Computed values

MoMnFeZn in F-43m, no. 216 / MACE-MPA-0 (machine-learned potential) / unit cell volume (16 atoms): 209.2 Å³ / volume per atom: 13.07 Å³
RhPt2Cu4Ni in I4/mmm, no. 139 / HISS+SOC / volume of the conventional unit cell: 204.8 Å³ / number of atoms in the cell: 16
Bi2CdO2Se2 in P42/nmc, no. 137 / r²SCAN / volume of the conventional unit cell: 292.6 Å³ / number of atoms in the cell: 14
AgRh3Pt5 in Fmm2, no. 42 / HSE06 / volume of the conventional unit cell (Z = 4): 532.9 Å³ / volume per atom: 14.80 Å³
AgCuAl in I4mm, no. 107 / PBE / unit-cell volume (Z = 2): 88.74 Å³
Tl2TeOF4 in Cmcm, no. 63 / r²SCAN+rVV10 / cell volume V (Z = 4): 582.7 Å³ / volume per atom: 18.21 Å³
K4Na5Li3Bi4 in P-43m, no. 215 / PBE / unit cell volume: 468.0 Å³ / number of formula units Z: 1 / volume per atom: 29.25 Å³
InPbI3 in Cmcm / r²SCAN / volume of the unit cell (20 atoms): 836.9 Å³
DyGa3Ge3 in R3, no. 146 / r²SCAN / cell volume (hexagonal axes, 42 atoms): 937.0 Å³ / volume per atom: 22.31 Å³
Ru2PtSn6 in P-3m1, no. 164 / r²SCAN / cell volume V (Z = 1): 195.4 Å³
MgGa2Se4 in R-3m, no. 166 / rVV10 / unit cell volume (hexagonal axes): 527.9 Å³ / number of atoms in the cell: 21 / volume per atom: 25.14 Å³
rutile TiO2 in P42/mnm / vdW-DF-cx / cell volume V: 62.34 Å³ / number of atoms in the cell: 6
Pb4SSe3 in Imma, no. 74 / LDA / unit-cell volume: 841.3 Å³ / number of formula units Z: 4 / volume per atom: 26.29 Å³
YPdRuO5 in C2/c / r²SCAN / volume of the unit cell (64 atoms): 852.5 Å³
Li2Ga2Se3S in Cm, no. 8 / PET-MAD-S 1.6 (machine-learned potential) / volume of the conventional unit cell (16 atoms): 357.9 Å³
In3GaP4 in P3m1 / r²SCAN / unit-cell volume: 195.0 Å³ / number of atoms in the cell: 8
La2AlWN5 in Ima2, no. 46 / r²SCAN / cell volume: 489.2 Å³ / number of atoms in the cell: 36
TiWGe2Si2 in F222, no. 22 / HSE03 / unit cell volume (Z = 4): 348.8 Å³ / volume per atom: 14.54 Å³
ZrS2 in R-3m, no. 166 / rev-vdW-DF2 / volume of the unit cell (hexagonal axes, Z = 3): 207.2 Å³
Li2GaAlO4 in I-4, no. 82 / mBEEF / unit cell volume: 165.9 Å³ / number of formula units Z: 2
In2AlP3 in I4/mmm, no. 139 / MACE-MPA-0 (machine-learned potential) / cell volume (12 atoms): 233.9 Å³
Sr2AgGaO4 in P4/mmm, no. 123 / MACE-MPA-0 (machine-learned potential) / cell volume: 127.5 Å³ / number of formula units Z: 1
HgMoF6 in R-3 / MACE-MPA-0 (machine-learned potential) / unit cell volume (hexagonal axes): 624.4 Å³ / number of atoms in the cell: 24 / volume per atom: 26.02 Å³
Gd(SeO4)F in Pnma / r²SCAN / conventional cell volume: 415.0 Å³ / number of formula units Z: 4
CsSH in I4/m, no. 87 / r²SCAN / unit cell volume (Z = 8): 630.7 Å³ / volume per atom: 26.28 Å³
Pu3Cl7F in Cm, no. 8 / r²SCAN+rVV10 / unit cell volume: 642.8 Å³ / number of atoms in the cell: 22
Ti6PtAu in Pm-3, no. 200 / PBEsol / conventional cell volume: 125.8 Å³ / number of formula units Z: 1
ZrAgCu4 in F-43m, no. 216 / vdW-DF-C09 / conventional cell volume (Z = 4): 327.4 Å³
rock-salt SnP in Fm-3m / r²SCAN / unit cell volume: 171.0 Å³ / number of atoms in the cell: 8
LaNiSn in Pnma, no. 62 / r²SCAN / volume of the conventional unit cell (12 atoms): 269.2 Å³
Sn7Si in Cm, no. 8 / AM05 / conventional cell volume: 529.3 Å³ / number of formula units Z: 2
ScSnTe in P4/nmm, no. 129 / r²SCAN / unit-cell volume: 151.7 Å³ / number of formula units Z: 2 / volume per atom: 25.28 Å³